Within HSE06+D3, a 2D form of monoclinic Ga4TeSeS2 (Pm) (3-layer stack) is found to have an energy of cleavage of 0.2 J/m^2.
Within r²SCAN+D3(BJ), a nanosheet of orthorhombic ZrSnSe$_4$ (Cmc2$_1$) (1-layer-thick film) is found to have an energy of cleavage of 0.4 J/m^2.
Within rVV10, a sheet of GeSe (R-3m) (2 layers) is found to have an energy of cleavage of 0.4 J/m^2.
A nanosheet of monoclinic PdCo$_2$Ta$_4$Se$_{12}$ (C2/m) (thickness of 2 layers) was studied in PET-OMat-S+D3(BJ) (machine-learned potential), where its energy of cleavage equals 0.5 J/m^2.
A nanosheet of hexagonal ordered InSe$_{0.5}$S$_{0.5}$ (P6$_3$mc) (thickness of 4 layers) was studied in r²SCAN+D3(BJ)-ATM+SOC, where its energy of cleavage equals 0.2 J/m^2.
Within r²SCAN+D3(BJ), a sheet of PtSSe (C2/m) (1 layer) is found to have an energy of cleavage of 0.4 J/m^2.
A sheet of Ge2Sb4STe7 (Pm) (1 layer) was studied in rVV10, where its energy of cleavage equals 0.5 J/m^2.
A nanosheet of trigonal Ta$_2$CSeTe (P3m1) (1-layer-thick film) was studied in r²SCAN+D3(BJ), where its energy of cleavage equals 0.6 J/m^2.
A nanosheet of monoclinic SbSeO (C2) (thickness of 2 layers) was studied in MACE-MPA-0+D3(BJ) (machine-learned potential) (remark: doubtful), where its energy of cleavage equals 0.6 J/m^2.
A nanosheet of hexagonal PbAt$_2$ (P6$_3$mc) (1-layer-thick film) was studied in rVV10, where its energy of cleavage equals 0.3 J/m^2.
Within PET-OMat-S+D3(BJ) (machine-learned potential), a sheet of InBiS (C2/m) (3 layers) is found to have an energy of cleavage of 0.4 J/m^2.
Within PET-MAD-S 1.6+D3(BJ) (machine-learned potential), a sheet of Hf3ZrS2Se6 (Pm) (1 layer) is found to have an energy of cleavage of 0.3 J/m^2.
A nanosheet of orthorhombic MoReSe$_4$ (Pmmn) (1-layer-thick film) was studied in r²SCAN+D3(BJ), where its energy of cleavage equals 0.5 J/m^2.
A nanosheet of monoclinic WSnS$_2$Se$_2$ (Cm) (1-layer-thick film) was studied in r²SCAN+rVV10, where its energy of cleavage equals 0.3 J/m^2.
Within HSE06+D3, a nanosheet of monoclinic Hf$_2$TiS$_2$Se$_4$ (C2/m) (1-layer-thick film) is found to have an energy of cleavage of 0.3 J/m^2.
Within r²SCAN+rVV10, a nanosheet of monoclinic TiMoSe$_4$ (C2/m) (thickness of 2 layers) is found to have an energy of cleavage of 0.4 J/m^2.